Simulation summary

## ordered In0.5Ga0.5Se (Cm), free-standing 2D crystal, 3 layers
PBE+D3(BJ) results
cleavage energy: 0.30 J/m²

## SiC (P-6m2), sheet, 3 layers
r2SCAN+rVV10 results
cleavage energy: 0.46 J/m²

## ordered GaTe0.5Se0.5 (R3m), free-standing 2D crystal, 1 layer
PBE+D3(BJ) results
cleavage energy: 0.31 J/m²

## ReSSe (R3m), free-standing 2D crystal, 5 layers
PBE+D3(BJ) results
cleavage energy: 0.67 J/m²

## TiMoS4 (Pm), sheet, 2 layers
PBE+D3(BJ) results
cleavage energy: 0.59 J/m²

## WMoSe3Te (C2/m), sheet, 1 layer
MACE-MPA-0+D3(BJ) (machine-learned potential) results
cleavage energy: 0.52 J/m²

## 1T-Nb2CS2, free-standing 2D crystal, 1 layer
LDA results
cleavage energy: 0.24 J/m²

## TeCrO6 (Pm), sheet, 2 layers
MACE-MPA-0+D3(BJ) (machine-learned potential) results
cleavage energy: 0.22 J/m²

## W3S5Te (Cm), free-standing 2D crystal, 1 layer
PBE+D3(BJ) results
cleavage energy: 0.54 J/m²

## bulk Janus 3R-MoSSe, free-standing 2D crystal, 4 layers
SevenNet-l3i5+D3(BJ) (machine-learned potential) results
cleavage energy: 0.55 J/m²

## BiSbS3 (C2/m), free-standing 2D crystal, 2 layers
MACE-MPA-0+D3(BJ) (machine-learned potential) results
cleavage energy: 0.28 J/m²

## ZrSeTe (P3m1), free-standing 2D crystal, 2 layers
PBE+D3(BJ) results
cleavage energy: 0.52 J/m²

## MnFeCl4 (C2/m), free-standing 2D crystal, 2 layers
rVV10 results
cleavage energy: 0.27 J/m²

## SnGeSb4Te8 (Cm), free-standing 2D crystal, 1 layer
MACE-MPA-0+D3(BJ) (machine-learned potential) results
cleavage energy: 0.49 J/m²

## ZrTi3N4Cl4 (Cmm2), free-standing 2D crystal, 2 layers
PET-OMat-S+D3(BJ) (machine-learned potential) results
cleavage energy: 0.27 J/m²

## InSb3Se3Te3 (Cm), free-standing 2D crystal, 1 layer
PBE+D3(BJ) results
cleavage energy: 0.44 J/m²

## In2SeS (P-3m1), sheet, 1 layer
MACE-MPA-0+D3(BJ) (machine-learned potential) results
cleavage energy: 0.30 J/m²

## HfSSe (R3m), free-standing 2D crystal, 2 layers
PBE+D3(BJ) results
cleavage energy: 0.43 J/m²

## TaS2 (R-3m), free-standing 2D crystal, 1 layer
vdW-DF2 results
cleavage energy: 0.32 J/m²

## V2O2ClBr (Pmm2), free-standing 2D crystal, 2 layers
PBE+D3(BJ) results
cleavage energy: 0.29 J/m²

## Zr2N2ClBr (R3m), free-standing 2D crystal, 3 layers
PBE+D3(BJ) results
cleavage energy: 0.31 J/m²

## ordered Zr0.5Ti0.5Te2 (P2/m), free-standing 2D crystal, 3 layers
LDA results
cleavage energy: 0.44 J/m²

## Ta2WS6 (Cm), free-standing 2D crystal, 2 layers
PBE+D3(BJ) results
cleavage energy: 0.58 J/m²

## TaWMoS6 (Cm), free-standing 2D crystal, 1 layer
PBE+D3(BJ) results
cleavage energy: 0.59 J/m²

## WMoO6 (Pm), sheet, 2 layers
rev-vdW-DF2 results
cleavage energy: 0.32 J/m²

## SnPtS2Se2 (Pm), free-standing 2D crystal, 3 layers
PBE+D3(BJ) results
cleavage energy: 0.49 J/m²

## As2Se3 (P21/c), sheet, 1 layer
PET-MAD-S 1.6+D3(BJ) (machine-learned potential) results
cleavage energy: 0.34 J/m²

## GaS (R3m), free-standing 2D crystal, 2 layers
LDA results
cleavage energy: 0.14 J/m²

## Sb2S3 (Pnma), free-standing 2D crystal, 1 layer
PBE+D3(BJ) results
cleavage energy: 0.58 J/m²

## InTe (P63/mmc), free-standing 2D crystal, 2 layers
PBE+D3 results
cleavage energy: 0.26 J/m²

## CuNi2I6 (C2/m), free-standing 2D crystal, 2 layers
PBE+D3(BJ) results
remark: not the ground state
cleavage energy: 0.30 J/m²

## ZnGeCl6 (C2), free-standing 2D crystal, 2 layers
r2SCAN+D3(BJ) results
cleavage energy: 0.20 J/m²